First-principles data

| Crystal | Symmetry | System | Method | Remark | Result |
|---|---|---|---|---|---|
| NaCeIn4S8 | R3m | - | r²SCAN+rVV10 | - | ΔE_hull 90 meV atom⁻¹; cohesion energy 3.99 eV/atom; electronic DOS g(EF) 0.25 per eV per atom; bare electronic specific heat coefficient γ 8.3 mJ/(mol K²); mass density 4.25 g/cm³ |
| hexagonal YSc3 | P-6m2, hexagonal | - | r²SCAN | - | ΔE_hull 45 meV atom⁻¹; cohesion energy 4.01 eV/atom; electronic DOS g(EF) 0.78 per eV per atom; bare electronic specific heat coefficient γ 7.36 mJ/(mol K²); mass density 3.43 g/cm³ |
| Y0.43Zr0.43Hf0.14O1.785 glass | - | - | r²SCAN+rVV10 | a learned potential made the glass | vibrational contribution to the entropy at 300 K 2.43 k_B per atom; zero-point energy (ZPE) 64.1 meV atom⁻¹ |
| orthorhombic Zr6Cr3Ir2Au | Cmmm, orthorhombic | - | PBEsol+DMFT | - | coefficient of the T-linear term in the electronic heat capacity 49.38 mJ/(mol K²) |
| La2Rh3Ga2 | Cmcm | - | r²SCAN | - | ΔE_hull 84 meV atom⁻¹; cohesion energy 5.06 eV/atom; electronic DOS g(EF) 0.47 per eV per atom; bare electronic specific heat coefficient γ 7.77 mJ/(mol K²); mass density 8.53 g/cm³ |
| hexagonal MoNi3Rh3 | P63/m, hexagonal | - | r²SCAN | - | ΔE_hull 71 meV atom⁻¹; cohesion energy 5.21 eV/atom; electronic DOS g(EF) 0.93 per eV per atom; bare electronic specific heat coefficient γ 15.40 mJ/(mol K²); mass density 10.83 g/cm³ |
| Co3PtNi2 | P2/m | +0.75% uniaxial strain along [010] | PBEsol+DMFT | - | coefficient of the T-linear term in the electronic heat capacity 111.78 mJ/(mol K²) |
| trigonal ScZr3C2Te2 | P3m1, trigonal | - | r²SCAN | - | ΔE_hull 95 meV atom⁻¹; cohesion energy 6.15 eV/atom; electronic DOS g(EF) 0.35 per eV per atom; bare electronic specific heat coefficient γ 6.64 mJ/(mol K²); mass density 6.82 g/cm³; formation energy per atom including spin-orbit coupling -1.036 eV/atom |
| orthorhombic TaCo5 | Cmmm, orthorhombic | - | PBEsol+DMFT | - | coefficient of the T-linear term in the electronic heat capacity 56.262 mJ/(mol K²) |
| rhombohedral Sc17B36Sb | R-3m, rhombohedral | - | r²SCAN, harmonic | - | upper-to-lower edge frequency ratio of the lowest phonon band gap (r2SCAN, 1 if no gap) 1; E_ZPE (r2SCAN) 89.9 meV atom⁻¹; r²SCAN-calculated S_vib at 298 K 632 J/(mol K) |
| tetragonal Pd5HgAs | P4/mmm, tetragonal | - | r²SCAN | - | ΔE_hull 0.0 meV atom⁻¹; cohesion energy 3.74 eV/atom; electronic DOS g(EF) 0.35 per eV per atom; bare electronic specific heat coefficient γ 5.81 mJ/(mol K²); mass density 11.75 g/cm³; formation energy per atom including spin-orbit coupling -0.340 eV/atom |
| orthorhombic W4Mo4Cr | Fmmm, orthorhombic | - | PBEsol+DMFT | - | coefficient of the T-linear term in the electronic heat capacity 13.392 mJ/(mol K²) |
| MnCu3 | P63/mmc | - | r²SCAN | - | ΔE_hull 35 meV atom⁻¹; cohesion energy 3.74 eV/atom; electronic DOS g(EF) 0.40 per eV per atom; bare electronic specific heat coefficient γ 3.80 mJ/(mol K²); mass density 8.26 g/cm³ |
| tetragonal Ba2IrCuO6 | I4/m, tetragonal | - | PBEsol+DMFT | - | coefficient of the T-linear term in the electronic heat capacity 29.69 mJ/(mol K²) |
| ZrMoS2Te2 | P-6m2 | - | PBEsol+DMFT | - | coefficient of the T-linear term in the electronic heat capacity 7.236 mJ/(mol K²) |
| orthorhombic ScPdZn | Cmcm, orthorhombic | - | first-order quasi-harmonic phonons in HSE06 (with r²SCAN's k-mesh correction) | - | coefficient of linear thermal expansion αL at 300 K, averaged over directions (HSE06 hybrid functional) 12.1 ppm/°C; mean linear thermal expansion coefficient from 300 to 1000 K calculated with HSE06 12.7 ppm/°C; average Grüneisen parameter at 300 K (HSE06) 1.67; HSE06-calculated thermal pressure slope αV·KT at 300 K 3.85 MPa/K; HSE06 bulk modulus (Reuss average) at 300 K 102.5 GPa; Cp(300 K) from HSE06 73.8 J/(mol K) |